Computed values

crystal & symmetry & functional & result \\
\hline
C8H2CdCl2O4 & P2_1/c & r²SCAN+rVV10 & energy above the convex hull 270 meV/atom; atomization energy per atom 5.34 eV atom⁻¹; theoretical density 2.67 g/cm^3 \\
Cu3Hf8Rh & P4/mmm & r²SCAN & ε2^inter(0.5 eV) 63; ε2^inter(0.75 eV) 46; ε2^inter(1 eV) 38; ε2^inter(1.25 eV) 32; ε2^inter(1.5 eV) 24; ε2^inter(2 eV) 20 \\
Ca4GeSb & P4/mmm & r²SCAN & average volume of calcium atoms by Bader partitioning 17.3 Å³; average volume of germanium atoms by Bader partitioning 59.9 Å³; average volume of antimony atoms by Bader partitioning 63.2 Å³ \\
AuLa3O6 & P2/m & r²SCAN & shortest Au–O distance 2.01 angstrom; shortest La–O distance 2.33 angstrom \\